Simulation summary

Crystal	Space group	Case	Theory	Remark	Computed bandgap energy [eV]	experiment
BaZn(CO3)F2	P63/m	-	HSE	-	7.15	-
SrNbNO2	No. 108	uniaxial strain ε = -0.5% along [110]	r2SCAN0	-	3.84	unstrained SrNbNO2 (phase not stated): band gap = 1.8 eV
CrTa2O5N	No. 7	-	HSE	-	3.40	-
Tl6SI4	No. 128	-	r2SCANh	-	2.42	band gap = 2.04 eV (direct)
AgAuZn2	Fm-3m	-	r²SCAN	-	0.00	-
Na2MgMnO4	P2/m	-	HSE	-	3.00	-
SrCaMn2O6	Pmc21	-	r2SCAN+U	-	1.25	-
CdBiSb	P1	-	HSE	-	0.00	-
NH4MnPO4·H2O	No. 31	-	r2SCAN+U+rVV10	-	3.79	-
BaCoO2	No. 67	-	AM05	-	0.00	-
In5N2P3	No. 160	-	mTASK	-	0.00	-
TbSBr	No. 59	-	HSE06+D3(BJ)	not the ground state; doubtful	3.65	-
YHfNO2	No. 24	P = 20 GPa	TASK	-	3.72	-
CuInF6	C2/m	-	HSE	-	3.91	-
Y2PdGeSi	No. 12	-	HSE	-	0.00	-
SnS2	No. 205	-	HSE	-	0.83	SnS2 (P-3m1): band gap = 2.22 eV (single crystal, n-type, grown by chlorine vapor transport)